Compound, Space group, Case, Theory, Remark, Result, experiment
Ta2Ni(110)/ThS2(001) contact, -, -, r²SCAN+rVV10 with HSE06 band edges, this method failed a lab check: a barrier's change between two metals on one substrate, barrier height ΦBn -0.124 eV; barrier height ΦBp 1.77 eV, -
Al6W, Cmcm, -, r2SCAN, -, formation enthalpy -0.03 eV per atom, -
indium(I) tetrafluoroborate, Pmn21, mobile electrons, HSE06+SOC, -, "S (900 K, doping 1e+18 cm⁻³) -731 uV/K; S (900 K, doping 1e+19 cm⁻³) -533 uV/K; S (900 K, doping 1e+20 cm⁻³) -337 uV/K; S (900 K, doping 1e+21 cm⁻³) -154 uV/K", -
La6ZnGe2S14, P3, -, r2SCAN, -, refractive index n⊥ for polarisation normal to c 2.553; refractive index for light polarized along the c axis 2.562, -
Cs4Re6C4N4S9, P-1, -, r²SCAN+rVV10, -, volume 24.5 Å³ per atom, -
Au3Hf, Pmmn, -, r2SCAN, -, interband ε2 at 3 eV 11; interband ε2 at 5 eV 12, -
orthorhombic lanthanum chromite(100) surface, -, "outermost layer 2 O, subsurface La", r²SCAN+U, -, on-site magnetic moment μ of the outermost Cr atoms 2.26 Bohr magnetons, -
ZnRbIBr2, P21/m, -, r²SCAN+rVV10, -, size of the Zn NMR quadrupolar coupling CQ 30.9 MHz; highest nuclear quadrupole resonance frequency of zinc 9.25 MHz; electric field gradient Vzz at I 36.7 ×10²¹ V/m²; I quadrupolar asymmetry parameter ηQ 0.20; size of the I NMR quadrupolar coupling CQ 610 MHz; highest nuclear quadrupole resonance frequency of iodine 182 MHz, -
Pu3CuTl2O12, C2/m, -, r²SCAN shifted to the HSE06 gap, -, n∞ 2.35; electronic dielectric constant 5.52; refractive index at 589 nm 2.60; Δn(λ → ∞) 0.193; Δn at 589 nm 0.296; lowest photon energy with direct absorption coefficient α_dir ≥ 1 μm⁻¹ 2.37 eV, -
CrTaHf, Imma, -, r2SCAN, -, theoretical energy gap 0.00 eV, -
BaAsF5, P-1, at 300 K, r2SCAN, -, grain-interior phonon thermal conductivity parallel to a at 100 nm grain size 1.1 W/mK; b-axis κph within one 100 nm crystallite 0.95 W/mK; intragranular κ_lat along the c axis (grain size 100 nm) 1.1 W/mK, -
edenharterite (PbTlAs3S6), -, -, r2SCAN, -, ΔE_hull 0.0 meV atom⁻¹; energy of cohesion 3.17 eV per atom; ρ 4.88 g/cm³; formation energy E_f calculated with spin–orbit coupling (SOC) -0.291 eV per atom, "density 5.13 g/cm³ (edenharterite, calculated from X-ray cell)"
Ag2CdGeTe3Se, Cm, -, r²SCAN+rVV10, -, effective electron mass along a* 0.082 m0; electron effective mass along the b axis 0.091 m0; me* along c 0.11 m0, -
GaSc4YN6, Pmmm, -, LDA, -, theoretical direct band gap 0.181 eV, -
AuPd9Sc2, P4/mmm, -, r2SCAN, -, CIELAB lightness L* 80; a* (CIELAB colour) -6; CIELAB b* -3; chroma C* 7, -
PtV2Ge, P4/mmm, -, r²SCAN+SOC, -, orbital contribution to the V magnetic moment with spins oriented along the c axis -0.009 Bohr magnetons; mL(V) with spins along the a direction -0.007 Bohr magnetons, -
Ce2Si2O7, P21/c, -, r²SCAN+U, -, Ce 5d PDOS per atom integrated over occupied states 1.1; occupied Ce 5d band centre relative to the VBM -5.28 eV; Ce 4f PDOS per atom integrated over occupied states 1.2; occupied Ce 4f band centre relative to the VBM -0.43 eV; Si 3p PDOS per atom integrated over occupied states 0.9; occupied Si 3p band centre relative to the VBM -6.50 eV, -
MgAgCs2F6, P4/mmm, -, r2SCAN, -, ΔE_hull 33 meV atom⁻¹; energy of cohesion 3.88 eV per atom; ρ 5.26 g/cm³, -
KNiVO4·H2O, Pmn21, -, HSE06, -, theoretical energy gap 4.62 eV, -
RbIO3(11-20) on PbSe(110), -, -, r²SCAN+rVV10, -, interface separation energy 0.60 J/m2; shortest interatomic distance across the interface 2.88 Å; interface dipole potential step ΔV -0.76 eV, -
InCuSeS, Cc, "hydrogen interstitial, in the growth that favours it most", r²SCAN with HSE06 band edges, -, ΔHf (EF = E_VBM + Eg/2) 1.38 eV, -
AlGa3P2Sb2, Pmm2, -, GW (G0W0 from HSE06), -, theoretical direct band gap 1.185 eV, -
V2GaInAs4, Amm2, -, HSE06, -, formation enthalpy -0.35 eV per atom, -
CH3NH3TlGe2Cl6, P1, -, r²SCAN+rVV10, -, magnetic moment per atom 0.00 Bohr magnetons per atom, -